- YTiNbO₆ (P2₁/c): DFT (r2SCAN) heat of formation -3.41 eV/atom
- Cs₂CdPbO₄ (P2/m): hybrid DFT (HSE06) computed bandgap 2.21 eV
- Sc2Zr5Al (Amm2): DFT (r2SCAN) interband part of Im ε(ω) at a photon energy of 0.5 eV 90, interband part of Im ε(ω) at a photon energy of 0.75 eV 64, interband part of Im ε(ω) at a photon energy of 1 eV 49, interband part of Im ε(ω) at a photon energy of 1.25 eV 40, interband part of Im ε(ω) at a photon energy of 1.5 eV 30, interband part of Im ε(ω) at a photon energy of 2 eV 22
- Cs₃PbBi₂ (Ibam): r²SCAN+rVV10 interband part of Im ε(ω) at a photon energy of 0.5 eV 0.52, interband part of Im ε(ω) at a photon energy of 0.75 eV 3.8, interband part of Im ε(ω) at a photon energy of 1 eV 9.1, interband part of Im ε(ω) at a photon energy of 1.25 eV 4.9, interband part of Im ε(ω) at a photon energy of 1.5 eV 5.3, interband part of Im ε(ω) at a photon energy of 2 eV 8.7
- TiRhPdAu (Pmmm): DFT (r2SCAN) reflectivity at 450 nm 64 %, reflectivity at 550 nm 69 %, reflectivity at 633 nm 66 %, reflectivity at 650 nm 66 %
- Li₃Ag₄AuSi₄P₈ (P2): DFT (r2SCAN) heat of formation -0.30 eV/atom
- 1L-WSTe/1L-MoTe₂: r²SCAN+rVV10 with HSE06 band edges conduction band discontinuity ΔEc (positive if higher in WSTe) 0.694 eV
- In₂SnSe₄ (C2/m): r²SCAN+rVV10 wavelength of the reflectance dip 700 nm, R at the reflectance dip 33 %